First-principles data

At the r²SCAN level, Mo3CrB4 in Imm2 shows a hull distance of 12 meV per atom, a cohesive energy Ec of 6.13 eV/atom, a total density of states (TDOS) at EF of 0.32 per eV per atom, a Sommerfeld constant without mass enhancement of 6.08 mJ/(mol K²) and a mass density of 8.02 g/cc.

At the r²SCAN level, Y8ZnAl2 in C2/m shows a hull distance of 51 meV per atom, a cohesive energy Ec of 3.99 eV/atom, a total density of states (TDOS) at EF of 0.80 per eV per atom, a Sommerfeld constant without mass enhancement of 20.6 mJ/(mol K²) and a mass density of 4.48 g/cc.

At the r²SCAN level, In2Ti4BN in P-3m1, No. 164 shows a hull distance of 67 meV per atom, a cohesive energy Ec of 5.15 eV/atom, a total density of states (TDOS) at EF of 0.53 per eV per atom, a Sommerfeld constant without mass enhancement of 9.92 mJ/(mol K²) and a mass density of 6.07 g/cc.

At the r²SCAN level, In5MoTi6 in C2/m, No. 12 shows a hull distance of 60 meV per atom, a cohesive energy Ec of 4.02 eV/atom, a total density of states (TDOS) at EF of 0.61 per eV per atom, a Sommerfeld constant without mass enhancement of 17.2 mJ/(mol K²) and a mass density of 7.12 g/cc.

At the r²SCAN level, Ta8Nb in I4/mmm shows a hull distance of 8 meV per atom, a cohesive energy Ec of 7.79 eV/atom, a total density of states (TDOS) at EF of 1.30 per eV per atom, a Sommerfeld constant without mass enhancement of 27.54 mJ/(mol K²), a mass density of 15.77 g/cc and a formation enthalpy with spin-orbit coupling of -0.002 eV/atom.

In experiments on PtLa (Cmcm), the Sommerfeld coefficient is 6 mJ/(mol K²) and the formation enthalpy is -199 kJ/mol (298 K, high temperature calorimetry). At the r²SCAN level, PtLa in Pnma, No. 62 shows a hull distance of 0.0 meV per atom, a cohesive energy Ec of 6.08 eV/atom, a total density of states (TDOS) at EF of 0.55 per eV per atom, a Sommerfeld constant without mass enhancement of 2.60 mJ/(mol K²), a mass density of 10.98 g/cc and a formation enthalpy with spin-orbit coupling of -1.233 eV/atom.

At the r²SCAN level, PtPd6Ba2Si in C2/m, No. 12 shows a hull distance of 73 meV per atom, a cohesive energy Ec of 4.50 eV/atom, a total density of states (TDOS) at EF of 0.26 per eV per atom, a Sommerfeld constant without mass enhancement of 6.1 mJ/(mol K²), a mass density of 8.82 g/cc and a formation enthalpy with spin-orbit coupling of -0.589 eV/atom.

According to r²SCAN, SrLa2Rh2 in C2/m has a hull distance of 61 meV per atom, a cohesive energy Ec of 4.70 eV/atom, a total density of states (TDOS) at EF of 0.63 per eV per atom, a Sommerfeld constant without mass enhancement of 7.45 mJ/(mol K²) and a mass density of 6.10 g/cc.